First-principles data

## monoclinic CaN6 in P21/m
DFT (PBEsol) results
mean distance d_avg of the 9 nearest atoms from the Ca site: 2.664 Å